First-principles data

## cubic double perovskite Pb2MgWO6
r²SCAN results
net moment: 0.00 μB/formula unit

## ZrWC2 in R-3m
r²SCAN results
net moment: 0.00 μB/formula unit